Within DFT-r2SCAN, hexagonal Am (americium) (P6₃/mmc) is found to have an Am spin moment magnitude (with SOC) of 6.75 Bohr magnetons.
Within DFT-r2SCAN, tetragonal LaFeIrGe₂ (I4̄m2) is found to have a Fe spin moment magnitude (with SOC) of 2.88 Bohr magnetons.
Within DFT-r2SCAN, orthorhombic BaNiNpS₃ (Cmcm) is found to have a Ni spin moment magnitude (with SOC) of 0.37 Bohr magnetons, a Np spin moment magnitude (with SOC) of 2.99 Bohr magnetons and a net spin magnetisation including spin-orbit coupling of 2.87 μB per formula unit.
Within DFT-r2SCAN, rhombohedral ScCoIr₂Ga₄ (R3̄m) is found to have a Co spin moment magnitude (with SOC) of 1.32 Bohr magnetons.